Calculated properties

formula & symmetry & functional & result \\
\hline
ScZr$_3$Al$_2$ & No. 115 & AM05 & conventional cell volume 125.1 Å³; number of atoms in the cell 6 \\
ZrN$_2$ & No. 140 & r2SCAN+rVV10 & conventional cell volume 119.8 Å³; number of formula units Z 4 \\
TaNbRu$_2$ & No. 123 & MACE-MPA-0 (machine-learned potential) & conventional cell volume 64.91 Å³; number of formula units Z 1 \\
Lu3Co9In2 & Cmmm & r2SCAN & conventional cell volume (28 atoms) 438.5 Å³ \\
MoRe$_4$N$_3$ & No. 194 & r2SCAN & conventional cell volume (16 atoms) 176.5 Å³ \\
CoSe (cobalt(II) selenide) & No. 194 & HSE06 & conventional cell volume (Z = 2) 57.13 Å³ \\
Tl$_4$Pa$_3$NbO$_{12}$ & No. 229 & r2SCAN & conventional cell volume (40 atoms) 634.4 Å³ \\
MgSb$_2$ & No. 33 & MS2 & conventional cell volume (Z = 4) 430.4 Å³ \\
BaPtSi$_3$ & No. 107 & LDA & conventional cell volume 189.6 Å³; number of atoms in the cell 10 \\
ScZr$_2$Ge$_6$ & No. 191 & PBEsol & conventional cell volume 167.6 Å³; number of formula units Z 1 \\
GeSbBr8 & P-1 & r2SCAN+rVV10 & conventional cell volume (20 atoms) 682.4 Å³; volume per atom 34.12 Å³ \\
RbKH$_2$ & No. 166 & PET-OMAD-S (machine-learned potential) & conventional cell volume (hexagonal axes) 289.9 Å³; number of formula units Z 3 \\